Crystal  Space group  Theory  Result
Ge2ZrSiO6  Amm2, No. 38  MACE-MPA-0 (machine-learned potential)  conventional cell volume 268.5 Å³; number of atoms in the cell 20
ordered Hf0.5Zr0.5N  P4/mmm, No. 123  LAK  conventional cell volume (4 atoms) 48.25 Å³
Zn4HgMgS6  R3m, No. 160  LDA  unit cell volume (hexagonal axes, 36 atoms) 724.3 Å³; volume per atom 20.12 Å³
PdPt2Bi2  R-3m  LDA  unit cell volume (hexagonal axes, Z = 3) 308.3 Å³